First-principles data

Task: estimate the DFT-HSE06 result for Ta incorporated on the Nb sublattice in cubic strontium aluminum niobate (Fm-3m) (1 out of 4).
Answer: calculated maximum gap around the Fermi energy 4.611 eV and calculated energy separation between the highest filled and lowest empty states 4.611 eV

Task: estimate the DFT-PBEsol result for monoclinic vanadium titanium oxide V4TiO8 (C2/m) (remark: not the ground state).
Answer: ΔH_f -2.43 eV per atom

Task: estimate the DFT-r2SCAN result for the (10-14) surface of rhombohedral barium zirconium borate (R-3c) (O termination above B, O, O and BaZr).
Answer: E_surf 0.74 J m-2

Task: estimate the DFT-r2SCAN result for orthorhombic palladium difluoride (Pbca).
Answer: modulus of rigidity (G) 11.8 GPa, E-modulus 31.7 GPa, Poisson's ratio (μ) 0.34, mass per unit volume 5.74 g/cm^3, bulk modulus (K) 28.6 GPa and universal anisotropy index A^U 8.9
When PdF2 (rutile, P42/mnm) is measured, the density is 5.85 g/cm³.

Task: estimate the r²SCAN with HSE06 band edges result for O vacancy in Li5AlO4 (Pbca) (site 8c at 0.23 0.24 0.75) (remark: further charges may be stable).
Answer: zero-phonon transition energy for hole capture by the q = 0 defect 3.68 eV, structural relaxation energy after a defect of charge 0 captures a hole 1.17 eV, mean phonon energy ħω for hole capture at q = 0 74 meV, lower bound on the HR factor for hole capture at charge 0 15.8, classical barrier for nonradiative hole capture in charge state 0 1.34 eV and luminescence peak if a centre of charge 0 captures a hole radiatively 2.51 eV

Task: estimate the DFT-r2SCAN result for Ca2PdSn (Amm2).
Answer: nearest-neighbour bond length d(Pd–Sn) 2.64 Å, nearest-neighbour bond length d(Ca–Pd) 3.02 Å and nearest-neighbour bond length d(Ca–Sn) 3.20 Å

Q: What does DFT-r2SCAN give for hexagonal MoCu2 intermetallic (P6/mmm)?
A: The min. optical phonon freq. at Γ (imag. as negative) is 76.33 1/cm.

Q: What does DFT-r2SCAN give for ScHfRuAl (P4mm)?
A: The density of states at the Fermi level is 0.33 per eV per atom.

Task: estimate the SevenNet-0 (machine-learned potential) result for hexagonal lutetium copper silicide LuCuSi (P6_3/mmc).
Answer: ΔH_f -0.66 eV per atom

Task: estimate the PET-MAD-S 1.6 (machine-learned potential) result for orthorhombic titanium tantalum germanide Ti2TaGe6 (C222).
Answer: G_H 86.73 GPa, VRH-averaged elastic modulus E 208.8 GPa, Voigt-Reuss-Hill Poisson ratio ν_VRH 0.204, polycrystalline P-wave velocity 5.295 km/s, shear sound speed (polycrystalline) 3.229 km/s and Debye temperature from elastic wave velocities 423.1 K

Task: estimate the DFT-r2SCAN result for Cu4O (Pma2).
Answer: mass per unit volume 7.43 g/cm^3, energy above the convex hull of competing phases 55 meV per atom, cohesive energy 3.94 eV per atom and electronic density of states at the Fermi level N(E_F) 0.13 per eV per atom

Q: What does DFT-r2SCAN give for tetragonal lanthanum cobalt rhodium arsenide La2CoRh3As4 (P-4m2)?
A: The principal EFG component V_zz at the La site is -0.91 ×10²¹ V/m², the EFG asymmetry parameter η at the La site is 0.35, the magnitude of the La quadrupole coupling constant is 4.52 MHz, the max. NQR freq. (La) is 0.956 MHz, the principal EFG component V_zz at the Co site is -2.05 ×10²¹ V/m² and the EFG asymmetry parameter η at the Co site is 0.00.

Q: What does evGW@r²SCAN give for tetragonal indium gallium aluminum arsenide In3GaAl2As6 (P-4m2)?
A: The calculated direct band gap is 1.325 eV.

Q: What does DFT-r2SCAN give for the (010) surface of monoclinic Ag2TeS3 (Cc) (S termination above Ag and S)?
A: The change in distance of the outermost S atoms from the slab midplane on relaxation is -0.37 Å.

Q: What does DFT-r2SCAN give for orthorhombic strontium indium silicide Sr2InSi2 (Cmmm) (remark: metallic, and in good metals electrons carry most of the heat)?
A: The Pugh's ductility index (B/G) is 1.42, the speed of longitudinal sound waves is 4.42 km/s, the transverse sound velocity is 2.67 km/s, the mean acoustic wave velocity is 2.95 km/s, the Debye temperature is 291 K and the κ_min is 0.60 W m⁻¹ K⁻¹.

Task: estimate the DFT-r2SCAN result for orthorhombic YFeAl intermetallic (Amm2).
Answer: magnetic moment per atom 0.00 μ_B/atom
As measured, YFeAl (MgZn2 type, P63/mmc) has a saturation moment per atom of 0.033 μB.

Task: estimate the HSE06+SOC result for electrons in monoclinic InSe (C2/m).
Answer: thermopower S with 1e+18 carriers/cm³ at 900 K -616 μV K⁻¹, thermopower S with 1e+19 carriers/cm³ at 900 K -420 μV K⁻¹, thermopower S with 1e+20 carriers/cm³ at 900 K -241 μV K⁻¹ and thermopower S with 1e+21 carriers/cm³ at 900 K -118 μV K⁻¹

Q: What does DFT-r2SCAN give for the (111) surface of orthorhombic calcium rhodium boride Ca2Rh5B4 (Fmmm) (a half layer of Rh termination above Ca)?
A: The E_surf is 1.93 J m-2.

Q: What does DFT-PBEsol give for AlGa3N2PAs (Cm)?
A: The highest Γ-point phonon frequency of the simulation cell is 553.9 1/cm and the formation energy referenced to the I-42m phases of Ga4N2PAs and Al4N2PAs is -2.184 meV per atom.

Task: estimate the DFT-r2SCAN result for orthorhombic Mg2Rh intermetallic (Pnma).
Answer: reflectivity for light of wavelength 450 nm 47 %, reflectivity for light of wavelength 550 nm 53 %, reflectivity for light of wavelength 633 nm 61 % and reflectivity for light of wavelength 650 nm 62 %

Q: What does DFT-r2SCAN give for Cr incorporated on the vanadium sublattice (site 2 of 3) in monoclinic V5Mn6Ga intermetallic (C2/m) (1 out of 10) (remark: doubtful)?
A: The a-axis length is 7.341 Å, the lattice constant b is 12.77 Å, the c is 4.255 Å, the doped-site bond distance d_avg, averaged over the 14 nearest neighbours is 2.781 Å and the change in average atomic volume is 1.264 %.

Q: What does DFT-r2SCAN give for orthorhombic TaCoNiAl5 intermetallic (Pmm2)?
A: The Debye temperature from elastic wave velocities is 503.9 K.

Q: What does r²SCAN+rVV10 give for orthorhombic BaTeSe2 (C222)?
A: The mean atoms-in-molecules (AIM) basin volume for Ba is 27.8 Å^3, the mean atoms-in-molecules (AIM) basin volume for Te is 39.0 Å^3 and the mean atoms-in-molecules (AIM) basin volume for Se is 34.8 Å^3.

Task: estimate the r²SCAN+D4 result for a neutral Cl interstitial in trigonal rubidium cadmium indium chloride RbCdInCl6 (P312) (calculated in a cell of 27 atoms).
Answer: total magnetic moment per cell 1 μ_B and maximum local spin moment 0.620 μ_B

Q: What does DFT-r2SCAN give for orthorhombic Sr3Au3Sn2 intermetallic (Cmcm)?
A: The calculated band gap with SOC is 0.00 eV.

Task: estimate the DFT-r2SCAN result for monoclinic V2W2Al intermetallic (C2/m).
Answer: elastic tensor component C11 339 GPa, elastic tensor component C12 148 GPa, elastic tensor component C13 110 GPa, elastic tensor component C22 337 GPa, elastic tensor component C23 118 GPa and elastic tensor component C33 380 GPa

Q: What does DFT-HSE06 give for BaAgAl2Si (Imm2) (remark: doubtful: it includes the strain energy of another functional's geometry)?
A: The ΔH_f is -0.30 eV per atom.

Task: estimate the DFT-r2SCAN result for HfAu2Zn (P63/mmc).
Answer: density of states at the Fermi level 0.56 per eV per atom

Q: What does r²SCAN+rVV10 give for Al3NTe3 (Imm2)?
A: The cell volume per atom is 25.1 Å³/atom.

Q: What does r²SCAN+rVV10 give for triclinic chromium molybdenum telluride CrMoTe4 (P1)?
A: The exfoliation energy is 22.2 meV/Å^2, the energy per atom required to isolate a layer from the bulk is 89 meV per atom, the single-layer electronic density of states at the Fermi energy is 0.22 per eV per atom, the monolayer WF is 5.10 eV and the net magnetic moment of the monolayer is 0.05 μB per formula unit.

Q: What does r²SCAN and r²SCAN+rVV10 give for TlAgI2 (I4/mcm)?
A: The ion-clamped dielectric constant is 6.13, the ionic dielectric constant ε_ion is 10.9, the refractive index n is 2.48, the n_max − n_min is 0.064, the optical reflectivity at photon energies below E_g is 0.180 and the electronic contribution to the polarizability is 19.8 Å³ per formula unit.

Q: What does HISS+SOC give for orthorhombic Al2BAs2Sb (Imm2)?
A: The calculated electronic band gap is 1.63 eV.